Y$_2$Co$_3$Ni in R$\bar{3}$m, No. 166 by DFT (r2SCAN) → elastic constant (C11) 200 GPa, elastic constant (C12) 106 GPa, elastic constant (C13) 64.0 GPa, elastic constant (C33) 159 GPa, elastic constant (C44) 40.5 GPa, elastic constant (C14) 9.5 GPa
BaPdAl$_9$ in P6$_3$/mmc, No. 194 by DFT (r2SCAN) → elastic constant (C11) 105 GPa, elastic constant (C12) 48.7 GPa, elastic constant (C13) 52.5 GPa, elastic constant (C33) 171 GPa, elastic constant (C44) 47.9 GPa